Simulation summary

We ran hybrid DFT (HSE06) on holes in B1 HoP and found that its max. power factor/τ (T = 300 K) is 2.3 ×10¹⁰ W/(m K² s), its max. power factor/τ (T = 600 K) is 7.2 ×10¹⁰ W/(m K² s) and its max. power factor/τ (T = 900 K) is 13 ×10¹⁰ W/(m K² s).

We ran r2SCAN+SOC on holes in sulvanite-type Cu3VTe4 (remark: The undoped crystal's own electrons and holes change the coefficient by 10 μV/K or more up to 10¹⁸ per cm³ at 600 K and up to 10¹⁹ at 900 K, and the second set's often at heavier doping and lower temperature too. Those values hang on the gap, and on giving electrons and holes the same relaxation time. r2SCAN usually makes a gap too narrow. HSE06 gives these bands a gap of 1.00 eV) and found that its largest ratio of power factor to scattering time at room temperature with a thermopower of at least 100 μV/K in magnitude is 5.9 ×10¹⁰ W/(m K² s) and its largest ratio of power factor to scattering time at 600 K with a thermopower of at least 100 μV/K in magnitude is 22 ×10¹⁰ W/(m K² s).

We ran HSE06+SOC on holes in half-Heusler LuNiBi and found that its largest ratio of power factor to scattering time at 600 K with a thermopower of at least 100 μV/K in magnitude is 11 ×10¹⁰ W/(m K² s) and its largest ratio of power factor to scattering time at 900 K with a thermopower of at least 100 μV/K in magnitude is 17 ×10¹⁰ W/(m K² s).

We ran HSE06+SOC on holes in AgCdGaTe3 [Cm] and found that its max. power factor/τ (T = 300 K) is 5.6 ×10¹⁰ W/(m K² s), its max. power factor/τ (T = 600 K) is 16 ×10¹⁰ W/(m K² s) and its max. power factor/τ (T = 900 K) is 27 ×10¹⁰ W/(m K² s).

When holes in Mg4V2O9 [P-3c1] is calculated with HSE06+SOC, the max. power factor/τ (T = 300 K) is 15 ×10¹⁰ W/(m K² s), the max. power factor/τ (T = 600 K) is 28 ×10¹⁰ W/(m K² s) and the max. power factor/τ (T = 900 K) is 31 ×10¹⁰ W/(m K² s).

We ran HSE06+SOC on mobile electrons in Cu2CdGeTeSe3 [Cm] and found that its largest ratio of power factor to scattering time at room temperature with a thermopower of at least 100 μV/K in magnitude is 1.1 ×10¹⁰ W/(m K² s), its largest ratio of power factor to scattering time at 600 K with a thermopower of at least 100 μV/K in magnitude is 7.6 ×10¹⁰ W/(m K² s) and its largest ratio of power factor to scattering time at 900 K with a thermopower of at least 100 μV/K in magnitude is 18 ×10¹⁰ W/(m K² s).

We ran HSE06+SOC on holes in Ag2CdGeS4 [I-42m] and found that its max. power factor/τ (T = 300 K) is 16 ×10¹⁰ W/(m K² s), its max. power factor/τ (T = 600 K) is 42 ×10¹⁰ W/(m K² s) and its max. power factor/τ (T = 900 K) is 59 ×10¹⁰ W/(m K² s).

When holes in C10H24BrN2NaO5 [C2] is calculated with HSE06+SOC (remark: The holes are so heavy that they may hop rather than move in bands, which the calculation assumes), the max. power factor/τ (T = 300 K) is 1.6 ×10¹⁰ W/(m K² s), the max. power factor/τ (T = 600 K) is 1.1 ×10¹⁰ W/(m K² s) and the max. power factor/τ (T = 900 K) is 0.82 ×10¹⁰ W/(m K² s).